DFT results

VCo2Sn in Fm-3m; PET-OMat-S (machine-learned potential); longitudinal sound speed in the polycrystalline material 5.341 km/s; v_t (polycrystal) 2.604 km/s; Debye temperature from elastic constants 364.9 K
SnGe3Se8 in C2; DFT (r2SCAN); longitudinal sound speed in the polycrystalline material 2.710 km/s; v_t (polycrystal) 1.583 km/s; Debye temperature from elastic constants 169.5 K
Mn5FeCo6 in Cmmm; DFT (PBEsol); longitudinal sound speed in the polycrystalline material 6.656 km/s; v_t (polycrystal) 3.672 km/s; Debye temperature from elastic constants 546.2 K
MgCd3As8 in C222; DFT (PBEsol); longitudinal sound speed in the polycrystalline material 3.565 km/s; v_t (polycrystal) 1.856 km/s; Debye temperature from elastic constants 213.1 K
MnNiSb2 in P-3m1; DFT (r2SCAN) (remark: not the ground state); longitudinal sound speed in the polycrystalline material 4.158 km/s; v_t (polycrystal) 2.256 km/s; Debye temperature from elastic constants 278.7 K
CrFe4Ir4 in I4/mmm; DFT (PBEsol) (remark: doubtful); longitudinal sound speed in the polycrystalline material 5.027 km/s; v_t (polycrystal) 3.092 km/s; Debye temperature from elastic constants 439.0 K
EuScZn4 in Pmmm; DFT (r2SCAN); longitudinal sound speed in the polycrystalline material 3.987 km/s; v_t (polycrystal) 2.265 km/s; Debye temperature from elastic constants 279.8 K
Na3PTe4 in I-43m; SevenNet-l3i5 (machine-learned potential); longitudinal sound speed in the polycrystalline material 2.244 km/s; v_t (polycrystal) 0.831 km/s; Debye temperature from elastic constants 89.67 K
AlB2-type chromium diboride in P6/mmm; DFT (PBEsol); longitudinal sound speed in the polycrystalline material 9.040 km/s; v_t (polycrystal) 5.080 km/s; Debye temperature from elastic constants 864.6 K [observed: Debye temperature = 690 K (calorimetric, corrected for antiferromagnetic magnon contribution, low-temperature heat capacity)]
Mn3Fe8Si5 in Pm-3m; MACE-MPA-0 (machine-learned potential); longitudinal sound speed in the polycrystalline material 6.876 km/s; v_t (polycrystal) 3.972 km/s; Debye temperature from elastic constants 595.6 K
Ca3MgTe4 in Pm-3m; DFT (r2SCAN); longitudinal sound speed in the polycrystalline material 4.222 km/s; v_t (polycrystal) 2.491 km/s; Debye temperature from elastic constants 261.0 K
fcc copper; EAM (force field); longitudinal sound speed in the polycrystalline material 4.735 km/s; v_t (polycrystal) 2.273 km/s; Debye temperature from elastic constants 334.1 K [observed: longitudinal speed of sound = 4660 m/s, or 4.66 km/s (sheet, grade M-1, acoustic wave velocities), transverse speed of sound = 2.27 km/s (298 K), Debye temperature = 310 K (fcc, 298 K)]
ThIrBi in F-43m; DFT (PBEsol); longitudinal sound speed in the polycrystalline material 3.687 km/s; v_t (polycrystal) 1.851 km/s; Debye temperature from elastic constants 209.0 K
SrAgRhH6 in F-43m; PET-OMAD-S (machine-learned potential); longitudinal sound speed in the polycrystalline material 3.845 km/s; v_t (polycrystal) 1.920 km/s; Debye temperature from elastic constants 296.9 K
Mo6PtIr in Pm-3; PET-OMAD-S (machine-learned potential); longitudinal sound speed in the polycrystalline material 5.520 km/s; v_t (polycrystal) 2.702 km/s; Debye temperature from elastic constants 365.2 K
simple cubic arsenic; PET-OMAD-S (machine-learned potential); longitudinal sound speed in the polycrystalline material 4.716 km/s; v_t (polycrystal) 2.645 km/s; Debye temperature from elastic constants 325.3 K [observed: As (phase not stated): Debye temperature = 282 K (low temperature limit)]